DFT results

Q: What does r²SCAN give for Ba2Zn3Ga4Sn [P-4m2, no. 115]?
A: The Fermi-level DOS projected onto Ba 5d orbitals (per eV per Ba atom) is 0.46, the Fermi-level DOS projected onto Zn 3d orbitals (per eV per Zn atom) is 0.013, the Fermi-level DOS projected onto Ga 4s orbitals (per eV per Ga atom) is 0.042, the Fermi-level DOS projected onto Ga 4p orbitals (per eV per Ga atom) is 0.48, the Fermi-level DOS projected onto Sn 5s orbitals (per eV per Sn atom) is 0.048 and the Fermi-level DOS projected onto Sn 5p orbitals (per eV per Sn atom) is 0.23.

Q: What does GGA-PBEsol give for Co7Pt3 [C2/m]?
A: The magnetic moment is 1.31 μ_B/atom.

Task: estimate the GGA-PBEsol result for LiNi2Au9 [P-3m1, no. 164].
Answer: formation energy -0.07 eV per atom

Task: estimate the r²SCAN result for V3Ga [Cmcm, no. 63].
Answer: C11 240 GPa, C12 95.8 GPa, C13 126 GPa, C22 293 GPa, C23 67.2 GPa and C33 315 GPa

Task: estimate the GGA-PBEsol result for Al3BP3As [Pmm2, no. 25] ((001)-plane biaxial strain: -0.75%) (remark: doubtful).
Answer: low-frequency dielectric constant 11.5

Q: What does r²SCAN give for Ho3In5 [Cmcm, no. 63]?
A: The reflectivity (450 nm) is 52 %, the reflectivity (550 nm) is 53 %, the reflectivity (633 nm) is 58 % and the reflectivity (650 nm) is 57 %.

Task: estimate the HSE06 result for Cd substituting for In in Pt8In2P [Cmmm] (1 in 6) (remark: doubtful: it includes the strain energy of another functional's geometry).
Answer: substitution energy 0.99 eV

Q: What does GGA-PBEsol give for Ca2Pt2Cd [Immm]?
A: The cell volume per atom is 21.7 Å³/atom.

Task: estimate the r²SCAN result for Sc2ZnSi2 [C2/m, no. 12].
Answer: imaginary part of the interband dielectric function at 3 eV 15 and imaginary part of the interband dielectric function at 5 eV 11

Task: estimate the r2SCAN with HSE06 band edges result for cobalt incorporated on the aluminum sublattice in AlN (at the allowed chemical potentials that minimize its formation energy).
Answer: defect formation energy at the valence band maximum (q = +2) 0.80 eV, defect formation energy at the valence band maximum (q = +1) 1.34 eV, defect formation energy at the valence band maximum (q = 0) 2.55 eV, defect formation energy at the valence band maximum (q = -1) 5.05 eV and defect formation energy at the valence band maximum (q = -2) 10.45 eV

Q: What does r²SCAN give for Ca2La2RhPt2 [C2/m, no. 12]?
A: The DOS at E_F with SOC is 0.59 per eV per atom and the atomisation energy per atom including spin-orbit effects is 4.74 eV per atom.

Task: estimate the r2SCAN+rVV10 result for SrLaAgS3 [Cmcm, no. 63].
Answer: barycentre of the filled part of the S 3p band referenced to the valence band edge E_v -1.93 eV

Task: estimate the HSE06 result for SrAg(CO3)2 [C2/c, no. 15].
Answer: calculated E_gap 1.38 eV

Task: estimate the r2SCAN+rVV10 shifted to the HSE06 gap result for Rb2Pm2US6 [C2/m, no. 12].
Answer: refractive index n for 589 nm light polarised normal to (001) 2.00, real part of the refractive index at 589 nm with the electric field 11° off the a axis 2.18 and refractive index at 589 nm in a direction 11° from the b axis 2.18

Q: What does GGA-PBEsol give for Al5As4Sb [R3m, no. 160]?
A: The m_h* (harmonic average over directions) is 0.269 mₑ, the isotropic shear modulus μ (Hill approximation) is 36.71 GPa, the Young's modulus (Voigt–Reuss–Hill average) is 93.18 GPa, the elastic modulus C11 is 122.6 GPa and the elastic modulus C12 is 42.21 GPa.

Task: estimate the r²SCAN result for a-(ZrO2)0.758(Ta2O5)0.242 (remark: a learned potential made the glass).
Answer: total dielectric constant (electronic + ionic) 22.282